DFT results

[DFT-r2SCAN] AuHo2 in Pnma, #62: imaginary part of the interband dielectric function at 0.5 eV = 44, imaginary part of the interband dielectric function at 0.75 eV = 27, imaginary part of the interband dielectric function at 1 eV = 24, imaginary part of the interband dielectric function at 1.25 eV = 24, imaginary part of the interband dielectric function at 1.5 eV = 22, imaginary part of the interband dielectric function at 2 eV = 19
[DFT-HSE06] CaO2 (calcium peroxide) in C2/c, #15: theoretical smallest direct gap = 5.88 eV
[r2SCAN+rVV10] GaSr2 in C2/m, #12: second-order elastic constant C11 = 33.3 GPa, second-order elastic constant C12 = 10.6 GPa, second-order elastic constant C13 = 11.0 GPa, second-order elastic constant C22 = 45.9 GPa, second-order elastic constant C23 = 13.5 GPa, second-order elastic constant C33 = 32.6 GPa
[DFT-r2SCAN] SrAsF10B in Pnma, #62: E_above_hull = 0.0 meV per atom, cohesive energy (E_coh) = 4.58 eV/atom, theoretical density = 3.40 g/cm³
[DFT (LDA)] Ta2B (ditantalum boride) in R3m, #160, using the Zr2B cell parameters: electronic density of states near the Fermi level (within about 0.2 eV) = 0.914 states/eV per atom
[DFT-PBEsol] PdCu4Au in F-43m, #216: lowest q = 0 optical phonon frequency ν_opt (minus sign if imaginary) = 64.31 cm-1
[r2SCAN + SOC] HoB2C2 in P4/mbm, #127 (remark: The undoped crystal's own electrons and holes change the coefficient by 10 μV/K or more up to 10²¹ per cm³ at 300 K, up to 10²¹ at 600 K and up to 10²¹ at 900 K, and the second set's often at heavier doping and lower temperature too. Those values, of which some even have their sign reversed, hang on the overlap, and on giving electrons and holes the same relaxation time. r2SCAN can close a real gap. In the DFT code and without spin-orbit coupling, HSE06 gives these bands no gap): intrinsic conductivity per unit relaxation time (σ/τ) at T = 300 K = 570 ×10¹⁸ per Ω m s, intrinsic conductivity per unit relaxation time (σ/τ) at T = 600 K = 570 ×10¹⁸ per Ω m s, intrinsic conductivity per unit relaxation time (σ/τ) at T = 900 K = 570 ×10¹⁸ per Ω m s
[dielectric-dependent PBE0] film of Ta0.9Nb0.1O2.5 on GaN (remark: a learned potential made the glass): theoretical Eg of the dielectric = 5.45 eV